At the r²SCAN+U level, blödite-type Na₂Co(SO₄)₂·4H₂O shows an average Bader volume per Na atom of 8.7 Å³, an average Bader volume per Co atom of 9.4 Å³, an average Bader volume per H atom of 1.7 Å³, an average Bader volume per S atom of 3.6 Å³ and an average Bader volume per O atom of 16.5 Å³. According to DFT (r2SCAN), IrNiZr (P6₃/mmc, no. 194) has an average Bader volume per Zr atom of 11.9 Å³, an average Bader volume per Ni atom of 13.0 Å³ and an average Bader volume per Ir atom of 20.1 Å³. According to DFT (r2SCAN), RhNi₂Nb (Pmmn, no. 59) has an average Bader volume per Nb atom of 12.3 Å³, an average Bader volume per Ni atom of 11.7 Å³ and an average Bader volume per Rh atom of 15.8 Å³. According to r²SCAN+rVV10, Na4BeBr6 (Cc) has an average Bader volume per Na atom of 10.3 Å³, an average Bader volume per Be atom of 2.1 Å³ and an average Bader volume per Br atom of 45.7 Å³. According to r²SCAN+rVV10, BaS₂F₁₀ (C2/c, no. 15) has an average Bader volume per Ba atom of 23.4 Å³, an average Bader volume per S atom of 10.3 Å³ and an average Bader volume per F atom of 13.8 Å³. According to DFT (r2SCAN), Cr₃Mo₂V₄ (P3̄m1, no. 164) has an average Bader volume per V atom of 11.2 Å³, an average Bader volume per Mo atom of 18.2 Å³ and an average Bader volume per Cr atom of 13.3 Å³. According to r²SCAN+rVV10, Mn₃Rb₂S₄ (Ibam, no. 72) has an average Bader volume per Rb atom of 26.5 Å³, an average Bader volume per Mn atom of 13.2 Å³ and an average Bader volume per S atom of 30.9 Å³. At the r²SCAN+U level, Tl2CaFe3F12 (C2/m) shows an average Bader volume per Tl atom of 34.7 Å³, an average Bader volume per Ca atom of 12.1 Å³, an average Bader volume per Fe atom of 8.0 Å³ and an average Bader volume per F atom of 15.5 Å³. At the r²SCAN+U+rVV10 level, FeH₂C₈O₈F₁₂ (P1̄, no. 2) shows an average Bader volume per Fe atom of 9.4 Å³, an average Bader volume per H atom of 1.4 Å³, an average Bader volume per C atom of 3.9 Å³, an average Bader volume per O atom of 15.7 Å³ and an average Bader volume per F atom of 15.1 Å³. At the r²SCAN+U level, vanadium(III) oxyfluoride (P2₁/c, no. 14) shows an average Bader volume per V atom of 8.2 Å³, an average Bader volume per O atom of 12.5 Å³ and an average Bader volume per F atom of 12.2 Å³. At the r²SCAN+U level, infinite-layer FeSrO₂ (P4/mmm, no. 123) shows an average Bader volume per Sr atom of 15.7 Å³, an average Bader volume per Fe atom of 12.7 Å³ and an average Bader volume per O atom of 13.5 Å³. According to DFT (r2SCAN), eta-Pd₂Zr₄O has an average Bader volume per Zr atom of 15.4 Å³, an average Bader volume per Pd atom of 24.8 Å³ and an average Bader volume per O atom of 11.0 Å³. According to DFT (r2SCAN), Pd₄ScLa₂Sb₃ (P4̄m2, no. 115) has an average Bader volume per La atom of 23.4 Å³, an average Bader volume per Sc atom of 12.6 Å³, an average Bader volume per Pd atom of 22.7 Å³ and an average Bader volume per Sb atom of 25.6 Å³. According to DFT (r2SCAN), HfGa2Ge (I4/mmm) has an average Bader volume per Hf atom of 14.6 Å³, an average Bader volume per Ga atom of 17.0 Å³ and an average Bader volume per Ge atom of 19.6 Å³. At the DFT (r2SCAN) level, MgPd2Zn10 (Fmmm) shows an average Bader volume per Mg atom of 7.2 Å³, an average Bader volume per Pd atom of 18.4 Å³ and an average Bader volume per Zn atom of 15.5 Å³. According to DFT (r2SCAN), Ga₂Zn₂Mg₂Ca (R3̄m, no. 166) has an average Bader volume per Ca atom of 15.0 Å³, an average Bader volume per Mg atom of 7.7 Å³, an average Bader volume per Zn atom of 23.1 Å³ and an average Bader volume per Ga atom of 31.9 Å³.